Simulation summary

r²SCAN+SOC gives HfTi2 (P6/mmm) an anisotropy constant K of 1.04 MJ/m³ and a magnetic anisotropy energy (MAE) of 0.19 meV per magnetic atom. DFT-r2SCAN gives Zr2BBi (P63/mmc) a B0 of 112 GPa. r²SCAN+SOC gives monoclinic Sr₂CaF₇ (C2/m, no. 12) an anisotropy constant K of 0.034 MJ/m³, a magnetic anisotropy energy (MAE) of 0.030 meV per magnetic atom and a spin contribution to the magnetization of 0.08 T. DFT-r2SCAN gives orthorhombic Ba₂Bi₂O₇ (Imma, no. 74) a splitting of the top two valence bands of 0.06 eV. r²SCAN+rVV10 predicts that Pnma PdSi(011) on I4/mmm Bi2O2Se(112) has a shortest nearest-neighbor distance across the interface of 1.63 angstrom. DFT-PBEsol gives rhombohedral NaOsF₆ (R3̄, no. 148) (remark: without LO-TO splitting) a highest-frequency Γ mode without LO–TO splitting of 670 1/cm. DFT-r2SCAN gives orthorhombic Ti₈WSn₂ (Immm, no. 71) an enthalpy of formation of -0.17 eV/atom. DFT-r2SCAN gives orthorhombic Fe₁₄CoGa (Cmmm, no. 65) an enthalpy of formation of -0.06 eV/atom. DFT-r2SCAN gives the (02-21) surface of Cr5Al8 (R3m) a surface energy of 1.61 J m-2. r²SCAN+rVV10 predicts that Na2MgZr2Te6 (C2/m) has an electron occupation of the 4d subshell per zirconium atom of 2.7, an electron occupation of the 5s subshell per tellurium atom of 1.8, a barycentre of the filled part of the Te 5s band referenced to the valence band edge Ev of -10.82 eV, an electron occupation of the 5p subshell per tellurium atom of 4.8 and a barycentre of the filled part of the Te 5p band referenced to the valence band edge Ev of -2.37 eV. DFT-r2SCAN predicts that hexagonal Ba₆Sc₂Ti₄O₁₇ (P6₃/mmc, no. 194) has a splitting of the top two valence bands of 0.00 eV. DFT-r2SCAN predicts that the (121) surface of Li2Mg2Nb5Ir5Zn4Ga2 (Imm2) (remark: may be polar) has a surface energy of 1.91 J m-2. DFT-r2SCAN gives GdNpO4 (P4/mmm) a ratio of bulk to shear moduli (K/G) of 2.56, a longitudinal sound velocity of 5.60 km/s, a transverse acoustic velocity of 2.84 km/s, a Debye-averaged speed of sound of 3.18 km/s, a Debye temp. of 404 K and a lower limit of lattice thermal conductivity of 1.1 W/mK. r²SCAN+U gives triclinic Cs₂CoPd₃F₁₂ (P1̄, no. 2) a spin splitting between the valence band edges of 0.01 eV and an energy separation between the spin-up and spin-down conduction band minima of 0.00 eV. r²SCAN with HSE06 band edges gives N(O) in rhombohedral Na₃Ag₃W₂O₆F₆ (R3̄, no. 148) an unpaired-electron count n_unp at a net charge of +1 of 2, an unpaired-electron count n_unp at a net charge of 0 of 1 and an unpaired-electron count n_unp at a net charge of -1 of 0.00. WC+SOC gives orthorhombic Mg₂TeS (Cmmm, no. 65) a calculated band gap of 2.07 eV.